IO6PtRb in P312, trigonal ((11-20)-plane biaxial strain: +1.6%) was studied in HSE06+BSE, where its lowest bright exciton energy equals 3.132 eV.